Calculated properties

According to r2SCAN+rVV10, CaBiUN2 (calcium bismuth uranium nitride) (space group No. 63) has a cell volume of 400.8 Å³, a number of atoms in the cell of 20 and a volume per atom of 20.04 Å³.
At the r2SCAN+D4 level, PCl9 (space group No. 113) shows a cell volume V (Z = 2) of 578.4 Å³.
According to DFT-LDA, Cu2SeI2 (space group No. 47) has a volume of the conventional unit cell of 144.9 Å³ and a number of atoms in the cell of 5.
According to r2SCAN+rVV10, W3Se2Br12 (space group No. 12) has a unit-cell volume (34 atoms) of 1064 Å³.